Compound, Symmetry, Theory, Principal component of the electric field gradient at the francium site [×10²¹ V/m²], Asymmetry parameter η of the Fr EFG tensor, Principal component of the electric field gradient at the barium site [×10²¹ V/m²], Asymmetry parameter η of the Ba EFG tensor, Ba quadrupolar coupling magnitude [MHz], Highest ν_NQR(Ba) [MHz]
Fr2BaNb2O7, "C2/m, no. 12", r2SCAN, 20.6, 0.02, 1.55, 0.14, 8.84, 4.43